{"formula": "Y2In2AlSn3", "sg": "Pmmm", "xc": "DFT-r2SCAN", "ħω_p [eV]": 6.30, "rms electron group velocity at EF [×10⁵ m/s]": 9.34, "ρ0λ product [×10⁻¹⁶ Ω m²]": 12.4, "ħω_p,min [eV]": 6.25, "ωp,max [eV]": 6.35, "product of resistivity and electron mean free path along the most favourable axis [×10⁻¹⁶ Ω m²]": 12.3}
{"formula": "AlCNb2", "sg": "R3m", "xc": "DFT-r2SCAN", "DOS within ~0.2 eV of EF [states/eV per atom]": 0.365, "mean carrier speed at the Fermi energy [10⁵ m/s]": 5.220}
{"formula": "GeLa4P2S", "sg": "P2/m", "xc": "r2SCAN+rVV10", "magnitude of the S quadrupole coupling constant [MHz]": 1.72, "highest S NQR frequency [MHz]": 0.865}
{"formula": "Cu2GeHgSe2Te2", "sg": "Fmm2", "case": "+0.8% biaxial strain in the (010) plane", "xc": "vdW-DF3-opt2", "theoretical VBM–CBM gap [eV]": 0.00}
{"formula": "TlAgThSe3", "sg": "Cmcm", "xc": "r2SCAN+rVV10", "Tl-site Vzz [×10²¹ V/m²]": 3.84, "quadrupole asymmetry parameter for thallium": 0.32, "Ag-site Vzz [×10²¹ V/m²]": -3.90, "quadrupole asymmetry parameter for silver": 0.09, "Th-site Vzz [×10²¹ V/m²]": 13.5, "quadrupole asymmetry parameter for thorium": 0.87}
{"formula": "AgAu3Br3I", "sg": "Cm", "xc": "DFT-r2SCAN", "theoretical minimum vertical band gap [eV]": 2.703}
{"formula": "Nb4O12V", "sg": "P1", "xc": "r2SCAN+U", "VBM offset between the two spin channels [eV]": 1.10, "opposite-spin conduction band edge above the CBM [eV]": 0.36}
{"formula": "Au4Ca3Sn2", "sg": "C2/m", "xc": "DFT-r2SCAN", "CIELAB lightness": 78, "CIELAB red-green coordinate a*": -1, "b* coordinate in CIELAB colour space": -1, "CIELAB chroma C*": 2}
{"formula": "CsSc(SO4)2", "sg": "P-3m1", "xc": "DFT-r2SCAN", "energy above the hull (EAH) [meV atom⁻¹]": 8, "energy of cohesion [eV atom⁻¹]": 5.00, "density [g/cm^3]": 2.99, "experiment": "CsSc(SO4)2 (trigonal, anhydrous alum type, P321): density 3.065 g/cm³ (293 K, pycnometry)"}
{"formula": "gamma-InSe", "sg": "R3m", "xc": "r2SCAN and r2SCAN+rVV10", "remark": "signs depend on the cell's orientation", "lattice-mediated part of the Pockels coefficient r22 [pm/V]": -0.13, "lattice-mediated part of the Pockels coefficient r33 [pm/V]": 0.01, "lattice-mediated part of the Pockels coefficient r51 [pm/V]": 0.18, "lattice-mediated part of the Pockels coefficient r13 [pm/V]": 0.06}
{"formula": "Ba4In6O13", "sg": "Iba2", "xc": "r2SCAN+SOC", "valence-band spin splitting Δv [meV]": 0.00, "conduction-band spin splitting [meV]": 0.00}
{"formula": "Ba2O3Sr", "sg": "Fddd", "xc": "DFT-HSE06", "theoretical smallest valence-to-conduction band separation at the same k-point [eV]": 3.67, "theoretical band gap including spin-orbit coupling [eV]": 3.64}
{"formula": "KHo2CuSe4", "sg": "Cmcm", "xc": "DFT-r2SCAN", "E_f [eV atom⁻¹]": -1.76}
{"formula": "Zr2Ti2PdAu", "sg": "I-4m2", "xc": "optB86b-vdW", "remark": "doubtful: it includes the strain energy of another functional's geometry", "E_f [eV atom⁻¹]": -0.40}
{"formula": "P63/mmc Pm (0001)/P6/mmm YCu5 (10-10) junction", "xc": "r2SCAN+rVV10", "work of separation per unit area [J m⁻²]": 2.76, "shortest interatomic distance across the interface [angstrom]": 2.71, "contact potential Vc [eV]": -0.97}
{"formula": "AuCa12Zn6", "sg": "Im-3", "xc": "DFT-r2SCAN", "volume [Å³ per atom]": 29.6}
{"formula": "fcc Th", "xc": "DFT-r2SCAN", "Fermi velocity vF (rms) [×10⁶ m/s]": 0.73, "logarithmic average phonon frequency ω_log [meV]": 8.5, "α²F(ω)/ω-weighted RMS phonon energy [meV]": 9.4, "Eliashberg function moment 2∫ω α²F(ω) dω [meV²]": 54, "λ-weighted median phonon energy [meV]": 8.5, "ħω_max [meV]": 14}
{"formula": "Ba4S3Se", "sg": "Cmmm", "case": "Pm_Ba, site 4g at 0.24 0 0, in the growth that favours it most", "xc": "r2SCAN+rVV10 with HSE06 band edges", "remark": "further charges may be stable", "E_form at the VBM (q = +1) [eV]": -2.47, "E_form at the VBM (q = 0) [eV]": 0.49}
{"formula": "Si4V3Zr2(120) surface", "sg": "Pnma", "xc": "DFT-r2SCAN", "vacuum work function [eV]": 4.12}
{"formula": "beta-F6Na2Th", "case": "electrons", "xc": "HSE06+SOC", "absolute Seebeck coefficient S(T = 600 K) at doping level N = 1e+18 cm⁻³ [μV K⁻¹]": -675, "absolute Seebeck coefficient S(T = 600 K) at doping level N = 1e+19 cm⁻³ [μV K⁻¹]": -477, "absolute Seebeck coefficient S(T = 600 K) at doping level N = 1e+20 cm⁻³ [μV K⁻¹]": -284, "absolute Seebeck coefficient S(T = 600 K) at doping level N = 1e+21 cm⁻³ [μV K⁻¹]": -115}
{"formula": "Ba2SbSn3", "sg": "Fmmm", "xc": "DFT-r2SCAN", "maximum ρλ over the transport axes [×10⁻¹⁶ Ω m²]": 34.5}
{"formula": "AlHfNi", "sg": "P-62m", "case": "-3.6% uniaxial strain along [1-100]", "xc": "DFT-r2SCAN", "remark": "doubtful", "strain-induced change in total energy [meV atom⁻¹]": 5.214}
{"formula": "Mg2C", "sg": "Fm-3m", "xc": "DFT-r2SCAN", "magnetic moment per atom [Bohr magnetons per atom]": 0.00}
{"formula": "Ba7Cs2O16", "sg": "P-1", "case": "temperature: 300", "xc": "Boltzmann equation in PET-MAD, on a structure that the potential relaxed and DFT didn't", "MLIP-BTE fraction of phonon thermal conductivity arising from intermode tunneling at 300 K [%]": 22.40, "4ph share of the total scattering rate of heat-carrying phonons at 300 K (phonon BTE with an ML potential) [%]": 6.2, "MFP below which phonons contribute 50% of κ_lat at 300 K (ML potential, BTE) [nm]": 19.1, "lattice thermal conductivity along the a axis at 300 K from the Boltzmann transport equation with a machine learning interatomic potential [W/(m·K)]": 1.62, "BTE-calculated LTC along the b axis at 300 K using a machine-learning force field (MLFF) [W/(m·K)]": 1.53, "lattice thermal conductivity κL in the c direction at 300 K from the phonon BTE with a machine learning interatomic potential [W/(m·K)]": 1.37}